Calculated properties

La3IrZn3 [C2/m] by r2SCAN meta-GGA => shortest Ir–Zn bond length 2.61 Å, shortest Zn–Zn bond length 2.65 Å, shortest La–Ir bond length 2.90 Å, shortest La–Zn bond length 3.13 Å